Simulation summary

cubic Ba2SrSeO6 (space group Fm-3m, No. 225), interstitial O (O_i), in the growth limit that most favours this defect by r2SCAN with HSE06 band edges (remark: further charges may be stable) -> formation energy in the 0 charge state with the Fermi level at the valence band maximum 2.70 eV, formation energy in the -1 charge state with the Fermi level at the valence band maximum 6.19 eV, formation energy in the -2 charge state with the Fermi level at the valence band maximum 9.74 eV
monoclinic Sr2As3P3 (space group Cm, No. 8) by OFR2 -> density of electronic states g(E) within roughly 0.4 eV on either side of the Fermi level 0.069 states/eV per atom
rhombohedral In3Te2 (space group R-3m, No. 166) by the RPA on formation and cohesion (on r2SCAN's orbitals) (remark: from fcc In) -> formation energy E_f at the RPA level -0.30 eV atom⁻¹
orthorhombic Cs3AuSi4 (space group Pmmn, No. 59) by DFT-r2SCAN -> high-frequency edge of the phonon DOS 468 cm^-1, average phonon frequency 155 cm^-1, θD (from mean phonon frequency) 297 K, maximum phonon gap 93 cm^-1, phonon zero-point energy EZP 28.7 meV/atom, constant-volume specific heat capacity at 298 K 0.262 J g⁻¹ K⁻¹
cubic cobalt distannide (space group Fm-3m, No. 225) by DFT-r2SCAN -> interband ε2 at 3 eV 12, interband ε2 at 5 eV 8.3
SrTiPt (space group P4/nmm) by DFT-r2SCAN -> interband ε2 at 3 eV 6.3, interband ε2 at 5 eV 6.5
BaAg2Sn2 (space group I4/mmm) by DFT-r2SCAN -> Fermi-level DOS projected onto Ba 5d orbitals (per eV per Ba atom) 0.38, Fermi-level DOS projected onto Ag 4d orbitals (per eV per Ag atom) 0.064, Fermi-level DOS projected onto Sn 5s orbitals (per eV per Sn atom) 0.042, Fermi-level DOS projected onto Sn 5p orbitals (per eV per Sn atom) 0.51
Ti3SbN (space group Cmcm) by DFT-r2SCAN -> ωp 2.46 eV, √⟨v_F²⟩ 2.01 ×10⁵ m/s, ρ0λ product 18.3 ×10⁻¹⁶ Ω m², minimum plasma energy ħω_p 1.74 eV, largest principal plasma frequency 2.82 eV, ρλ along the most favorable axis 14.6 ×10⁻¹⁶ Ω m²
rhombohedral Ba3Lu4O9 (space group R32, No. 155) by r2SCAN shifted to the HSE06 gap -> refractive index n (λ → ∞) 1.96, electronic contribution to the dielectric constant 3.85, refractive index at 589 nm 2.00, long-wavelength birefringence 0.036, Δn at 589 nm 0.041, reciprocal dispersive power 38
BaCa3Si10O6N12 (space group P1) by DFT-HSE06 -> calculated Eg^dir 5.13 eV, calculated Eg^SOC 4.64 eV
tetragonal Cu2HgSnS4 (space group I-42m, No. 121) by DFT-r2SCAN -> mean coefficient of linear thermal expansion at 100 K 4.6 ppm/K, mean coefficient of linear thermal expansion at 200 K 8.5 ppm/K, mean coefficient of linear thermal expansion at 300 K 9.8 ppm/K, mean coefficient of linear thermal expansion at 400 K 10.3 ppm/K, mean coefficient of linear thermal expansion at 500 K 10.5 ppm/K, mean coefficient of linear thermal expansion at 700 K 10.8 ppm/K
rhombohedral SrAl3Ge3 (space group R-3, No. 148) by DFT-r2SCAN -> R at λ = 450 nm 41 %, R at λ = 550 nm 36 %, R at λ = 633 nm 29 %, R at λ = 650 nm 28 %
Y2AgAu4Al3 (space group P-4m2) by DFT-r2SCAN (remark: elastically unstable) -> ρ_calc 9.61 g/cm^3
tetragonal TiNbCu8 (space group P4/m, No. 83) by MACE-MPA-0 (machine-learned potential) -> volume 13.1 Å³/atom
Ba6MgIn2 (space group C2/m) by DFT-r2SCAN -> site-resolved magnetic moment (Mg) 0.06 μB, site-resolved magnetic moment (In) -0.06 μB
Mn2Ni5Sn (space group Pbam) by DFT-r2SCAN -> magnitude of the Mn spin magnetic moment with spin-orbit coupling 3.65 μB, net spin moment μS from a spin-orbit calculation 10.35 μB per formula unit
tetragonal MgFe3Cr8O16 (space group P-4m2, No. 115) by r2SCAN+U and HSE06 -> elastic tensor component C11 296 GPa, elastic tensor component C12 113 GPa, elastic tensor component C13 158 GPa, elastic tensor component C33 281 GPa, elastic tensor component C44 90.6 GPa, elastic tensor component C66 39.4 GPa
tetragonal In2Se5 (space group I4/m, No. 87) by r2SCAN with spin–orbit coupling -> VB spin splitting 0.00 meV, coefficient α of the SOC-induced valence-band spin splitting 0.00 eV Å, spin-orbit-induced spin splitting in the conduction band 0.00 meV, conduction band spin splitting parameter αc 0.00 eV Å
orthorhombic Ag3Ga2Al (space group Pmmn, No. 59) by DFT-r2SCAN -> width of the hyperbolic region 0.00 eV, average interband contribution to Im(ε) in the 800–2500 nm range 58
cubic Laves phase LaAl2 (space group Fd-3m), Sn substituting for Al, 1 in 32 by DFT-r2SCAN -> substitutional energy -0.15 eV
tetragonal Sr4GeSe5 (space group I4, No. 79) by DFT-r2SCAN -> n (E ⊥ c) 2.438, index of refraction for c-polarized light 2.334
TiNi2Al (space group P63/mmc), Zn substituting for Al, 1 in 8 by r2SCAN+SOC -> substitutional energy 1.06 eV
ZrCl4 (space group Pca21) by r2SCAN+rVV10 shifted to the HSE06 gap -> refractive index n (λ → ∞) 1.91, electronic contribution to the dielectric constant 3.63, refractive index at 589 nm 1.96, long-wavelength birefringence 0.032, Δn at 589 nm 0.037, reciprocal dispersive power 24
TlTaF6 (space group Pa-3) by DFT-r2SCAN -> calculated bandgap 5.89 eV
HfCo4Pt (space group F-43m) by DFT (LDA) (remark: doubtful: it includes the strain energy of another functional's geometry) -> enthalpy of formation -0.33 eV atom⁻¹
tetragonal AgTe2Se3 (space group I4/mmm, No. 139) by r2SCAN+rVV10 -> calculated Eg^SOC 0.00 eV
orthorhombic lead zirconate (space group Imma, No. 74) by DFT-r2SCAN -> G-modulus 76.0 GPa, elastic modulus 197 GPa, Poisson's ratio ν 0.30, ρ_calc 8.13 g/cm^3, bulk modulus under hydrostatic loading 162 GPa, Ranganathan–Ostoja-Starzewski anisotropy index 0.09 [experimental value: PbZrO3 (Pbam): density = 8.3 g/cm³; PbZrO3 (orthorhombic (I), Pbam): bulk modulus = 154 GPa (Birch-Murnaghan fit with K' fixed at 4, high-pressure X-ray diffraction)]
SC16 gallium arsenide, -3% [111] uniaxial strain by DFT-HSE06 -> calculated bandgap 0.00 eV [experimental value: unstrained GaAs (F-43m): band gap = 1.42 eV (300 K, bulk)]
perovskite YGaO3, without spin polarization by r2SCAN+U -> volume 11.0 Å³/atom
hexagonal Sr4Pt9Al13 (space group P-6m2, No. 187) by DFT-r2SCAN -> R at λ = 450 nm 58 %, R at λ = 550 nm 65 %, R at λ = 633 nm 66 %, R at λ = 650 nm 67 %
FeNi2Cu (space group P4/mmm) by TM -> volume 10.9 Å³/atom
tetragonal ScHf2Fe3(100) surface (space group P4/mmm, No. 123), half a layer of Fe termination above ScHf2 by DFT-r2SCAN -> surface energy 2.87 J/m²